Computed values

Calculations on LiAgNi2F6 [Immm] with PBEsol yield a net moment of 0.00 μB/formula unit.
With PBE, we obtain for GdLuO3 [R-3] a net moment of 0.00 μB/formula unit.
Calculations on ScRuFe2O6 [R3] with PBEsol (remark: another spin order may be lower) yield a net moment of 1.04 μB/formula unit.
Calculations on V2TcO6 [C2/m] with r²SCAN (remark: the magnetic order is undecided) yield a net moment of 5.00 μB/formula unit.